formula; space group; theory; threshold energy for direct absorption of 10 per micrometer [eV]; α at 589 nm (direct transitions only) [per μm]; ideal solar cell efficiency for a 0.5 μm thick absorber with direct absorption only [%]
TmHO; #216; r2SCAN shifted to the HSE06 gap; 5.66; 0.00; 0.0
Mg4B6O12S; #217; r2SCAN shifted to the HSE06 gap; 8.01; 0.00; 0.0